Formula  Space group  Method  Remark  Result
Y2CdGe2  No. 127  DFT-r2SCAN  -  mean atomic volume Vat (T = 300 K) 22.65 Å³/atom; crystal density (300 K) 6.39 g cm⁻³; static-lattice bulk modulus 80 GPa; modulus of hydrostatic compression at a temperature of 0 K 79 GPa; modulus of hydrostatic compression at a temperature of 300 K 76 GPa; isobaric heat capacity at 300 K 123.5 J/(mol K)
Ca3Y3Ge4  No. 38  DFT-r2SCAN  -  E_above_hull 88 meV per atom; atomisation energy per atom 4.20 eV/atom; electronic density of states at the Fermi level N(EF) 0.44 per eV per atom; bare electronic specific heat coefficient γ 10.3 mJ/(mol K²); volumetric mass density 4.46 g cm⁻³
amorphous Ni80B18Si2  -  DFT-r2SCAN  a learned potential made the glass  S_vib(300 K) 3.16 k_B per atom; E_ZPE 47.1 meV per atom
Ti2W  No. 139  PBEsol+DMFT  -  Sommerfeld coefficient 14.511 mJ/(mol K²)